Calculated properties

Calculations on strontium telluride (space group P63/mmc) with vdW-DF-cx yield a unit cell volume of 148.4 Å³ and a number of atoms in the cell of 4.
Calculations on ZnGa2SiSb4 (space group I-42m) with HSE06+D3 yield a volume of the unit cell of 431.5 Å³, a number of formula units Z of 2 and a volume per atom of 26.97 Å³.
With optB86b-vdW, we obtain for Pt7Pd (space group Fm-3m) a unit cell volume (32 atoms) of 489.8 Å³.
With DFT-PBEsol, we obtain for TlGa3Al2P6 (space group P3m1) a unit cell volume of 255.1 Å³ and a number of atoms in the cell of 12.
Calculations on IrRhZnSi (space group F-43m) with r2SCAN+rVV10+SOC yield a unit cell volume of 205.5 Å³, a number of formula units Z of 4 and a volume per atom of 12.85 Å³.
Calculations on ordered Cs0.75Rb0.25EuMo2O8 (space group C2) with DFT-r2SCAN yield a cell volume V (96 atoms) of 1564 Å³.
With DFT-r2SCAN, we obtain for Rh2TaGa (space group Fm-3m) a volume of the unit cell of 238.1 Å³ and a number of atoms in the cell of 16.
Calculations on SrCaAsCl (space group Pmmm) with DFT-r2SCAN yield a volume of the unit cell of 114.1 Å³ and a number of formula units Z of 1.